First-principles data

r2SCAN gives calcium bismuth hafnium oxide (CaBi2HfO6) (#146) a constant-volume heat capacity at 50 K of 49 J/(mol K), a constant-volume heat capacity at 100 K of 103 J/(mol K), a constant-volume heat capacity at 200 K of 175 J/(mol K), a constant-volume heat capacity at 298 K of 208 J/(mol K), a constant-volume heat capacity at 600 K of 237 J/(mol K) and a constant-volume heat capacity at 1000 K of 245 J/(mol K). r2SCAN gives CoPd2Pt intermetallic (#99) an energy above hull (E_hull) of 5 meV atom⁻¹, an atomisation energy per atom of 4.73 eV atom⁻¹, a N(EF) of 0.87 per eV per atom, a bare linear specific-heat coefficient γb of 8.24 mJ/(mol K²), a ρ_calc of 13.72 g/cm^3 and a formation energy E_f calculated with spin–orbit coupling (SOC) of -0.070 eV atom⁻¹. r²SCAN+rVV10 gives Sr3Sb2O (Cmcm) an energy above hull (E_hull) of 75 meV atom⁻¹, an atomisation energy per atom of 4.10 eV atom⁻¹, a N(EF) of 0.15 per eV per atom, a bare linear specific-heat coefficient γb of 2.16 mJ/(mol K²), a ρ_calc of 4.94 g/cm^3 and a formation energy E_f calculated with spin–orbit coupling (SOC) of -1.719 eV atom⁻¹. r2SCAN predicts that Ba8Pt3Au2 intermetallic (#12) has an energy above hull (E_hull) of 37 meV atom⁻¹, an atomisation energy per atom of 3.80 eV atom⁻¹, a N(EF) of 0.51 per eV per atom, a bare linear specific-heat coefficient γb of 15.7 mJ/(mol K²), a ρ_calc of 6.19 g/cm^3 and a formation energy E_f calculated with spin–orbit coupling (SOC) of -0.667 eV atom⁻¹. r2SCAN gives PtAu5 intermetallic (#65) an energy above hull (E_hull) of 13 meV atom⁻¹, an atomisation energy per atom of 3.79 eV atom⁻¹, a N(EF) of 0.29 per eV per atom, a bare linear specific-heat coefficient γb of 4.02 mJ/(mol K²), a ρ_calc of 19.09 g/cm^3 and a formation energy E_f calculated with spin–orbit coupling (SOC) of 0.012 eV atom⁻¹. PBEsol+DMFT gives cobalt silicide (CoSi2) (#123) a γ of 5.520 mJ/(mol K²). As measured, CoSi2 (Fm-3m) has a Sommerfeld coefficient of 3.69 mJ/(mol K²) (low-temperature specific heat). PBEsol+DMFT predicts that VS2 (Fd-3m) has a γ of 7.701 mJ/(mol K²). PBEsol predicts that scandium zirconium nitride (ScZr3N) (#221) has a lowest optical phonon frequency at Γ (imaginary shown as negative) of 149.7 1/cm, a coefficient of linear expansion at room temperature averaged over the three principal axes of 5.915 10⁻⁶/K, a thermodynamic Grüneisen parameter γth at room temperature of 1.151, a Cp(300 K) of 114.50 J/(mol K) and an entropy at 298.15 K of 146.50 J/(mol K). r2SCAN gives BaIn4 intermetallic (#12) an energy above hull (E_hull) of 39 meV atom⁻¹, an atomisation energy per atom of 2.80 eV atom⁻¹, a N(EF) of 0.29 per eV per atom, a bare linear specific-heat coefficient γb of 3.45 mJ/(mol K²) and a ρ_calc of 6.64 g/cm^3. r2SCAN predicts that iron germanide (Fe2Ge) (#139) has an energy above hull (E_hull) of 86 meV atom⁻¹, an atomisation energy per atom of 4.38 eV atom⁻¹, a N(EF) of 0.59 per eV per atom, a bare linear specific-heat coefficient γb of 4.17 mJ/(mol K²) and a ρ_calc of 8.04 g/cm^3. r2SCAN gives Hf2ZrNi2Pd2As4 (Pm) an energy above hull (E_hull) of 10 meV atom⁻¹, an atomisation energy per atom of 5.16 eV atom⁻¹, a N(EF) of 0.11 per eV per atom, a bare linear specific-heat coefficient γb of 2.9 mJ/(mol K²), a ρ_calc of 9.59 g/cm^3 and a formation energy E_f calculated with spin–orbit coupling (SOC) of -0.848 eV atom⁻¹. r²SCAN+rVV10 predicts that yttrium scandium antimonide (Y2ScSb3) (#12) has an energy above hull (E_hull) of 13 meV atom⁻¹, an atomisation energy per atom of 4.85 eV atom⁻¹, a N(EF) of 0.12 per eV per atom, a bare linear specific-heat coefficient γb of 1.74 mJ/(mol K²), a ρ_calc of 5.79 g/cm^3 and a formation energy E_f calculated with spin–orbit coupling (SOC) of -1.301 eV atom⁻¹. r²SCAN, harmonic, at constant volume gives Na6O(CO3)2 (#148) a lattice specific heat at 298 K in the harmonic approximation (r2SCAN) of 273 J/(mol K). r²SCAN+U predicts that cesium plutonium bromide (Cs3Pu4Br12) (#204) has an energy above hull (E_hull) of 2 meV atom⁻¹, a N(EF) of 0.67 per eV per atom, a bare linear specific-heat coefficient γb of 29.8 mJ/(mol K²), a ρ_calc of 4.75 g/cm^3 and a density of states at the Fermi level with spin-orbit coupling of 0.85 per eV per atom. PBEsol+DMFT predicts that LuNbCo4 intermetallic (#216) has a γ of 25.086 mJ/(mol K²). PBEsol+DMFT predicts that Ag7Co3 (C2/m) has a γ of 178.2 mJ/(mol K²). r²SCAN+U gives gallium vanadium oxide (Ga2VO4) (#74) an energy above hull (E_hull) of 49 meV atom⁻¹, a N(EF) of 0.04 per eV per atom, a bare linear specific-heat coefficient γb of 0.70 mJ/(mol K²) and a ρ_calc of 5.78 g/cm^3. r2SCAN predicts that Ag6ZnIn intermetallic (#148) has an energy above hull (E_hull) of 103 meV atom⁻¹, an atomisation energy per atom of 2.58 eV atom⁻¹, a N(EF) of 0.32 per eV per atom, a bare linear specific-heat coefficient γb of 6.08 mJ/(mol K²) and a ρ_calc of 9.51 g/cm^3. r2SCAN predicts that Cs2CoPu3O12 (R-3m) has an energy above hull (E_hull) of 81 meV atom⁻¹, an atomisation energy per atom of 5.09 eV atom⁻¹, a N(EF) of 0.06 per eV per atom, a bare linear specific-heat coefficient γb of 2.5 mJ/(mol K²), a ρ_calc of 6.80 g/cm^3 and a formation energy E_f calculated with spin–orbit coupling (SOC) of -2.424 eV atom⁻¹. r2SCAN predicts that TaPtCu intermetallic (#44) has an energy above hull (E_hull) of 29 meV atom⁻¹, an atomisation energy per atom of 6.28 eV atom⁻¹, a N(EF) of 0.41 per eV per atom, a bare linear specific-heat coefficient γb of 2.88 mJ/(mol K²), a ρ_calc of 16.46 g/cm^3 and a formation energy E_f calculated with spin–orbit coupling (SOC) of -0.433 eV atom⁻¹. PBEsol+DMFT predicts that scandium titanium nitride (Sc2TiN) (#71) has a γ of 8.772 mJ/(mol K²). r2SCAN gives Ba2Cr3As2O2 (#139) a lattice vibrational entropy at 50 K of 28.8 J/(mol K), a lattice vibrational entropy at 100 K of 93.6 J/(mol K), a lattice vibrational entropy at 200 K of 204.3 J/(mol K), a lattice vibrational entropy at 298 K of 282.6 J/(mol K), a lattice vibrational entropy at 600 K of 432.0 J/(mol K) and a lattice vibrational entropy at 1000 K of 544.5 J/(mol K). PBEsol+DMFT gives Mo6SbAs (#200) a γ of 13.408 mJ/(mol K²). r2SCAN predicts that Sc3Mn2Co7 intermetallic (#166) has an energy above hull (E_hull) of 47 meV atom⁻¹, an atomisation energy per atom of 4.52 eV atom⁻¹, a N(EF) of 0.78 per eV per atom, a bare linear specific-heat coefficient γb of 22.0 mJ/(mol K²) and a ρ_calc of 6.58 g/cm^3.